First-principles data

MACE-MPA-0 (machine-learned potential) predicts that delta1-molybdenum mononitride has a unit cell volume (2 atoms) of 19.84 Å³.
MACE-MPA-0 (machine-learned potential) gives AgAl$_3$Ni$_2$ [No. 156] a conventional cell volume of 85.05 Å³ and a number of formula units Z of 1.
vdW-DF predicts that MgP$_2$Ru [No. 160] has a unit cell volume (hexagonal axes, 12 atoms) of 263.5 Å³ and a volume per atom of 21.96 Å³.
r2SCAN predicts that TaCoB [P-62m] has a unit cell volume (Z = 3) of 97.83 Å³.
r²SCAN+rVV10 gives AuCoSn$_4$ [No. 123] a conventional cell volume (Z = 1) of 131.1 Å³.
PBEsol predicts that HgPb3S3Se [R3m] has a unit cell volume (hexagonal axes) of 596.1 Å³, a number of formula units Z of 3 and a volume per atom of 24.84 Å³.
RPBE predicts that HfSiO$_4$ (hafnium silicate) [No. 216] has a unit-cell volume (Z = 4) of 570.1 Å³.
r²SCAN+rVV10 predicts that HfSnPt2Te8 [C2/m] has a volume of the conventional unit cell of 681.4 Å³ and a number of formula units Z of 2.
r²SCAN+rVV10 predicts that Al$_6$MgO$_{48}$Si$_{16}$Tc [No. 1] has a unit-cell volume of 881.3 Å³ and a number of formula units Z of 1.
PBEsol gives C$_2$NbTa [No. 187] a unit cell volume of 43.86 Å³ and a number of formula units Z of 1.
PET-OMat-S+D3(BJ) (machine-learned potential) predicts that Al$_2$In$_3$N$_2$P$_3$ [No. 160] has a unit cell volume (hexagonal axes) of 572.9 Å³, a number of formula units Z of 3 and a volume per atom of 19.10 Å³.
PET-OMat-S (machine-learned potential) gives GeO$_8$SiSr$_4$ [No. 22] a volume of the conventional unit cell (56 atoms) of 901.0 Å³.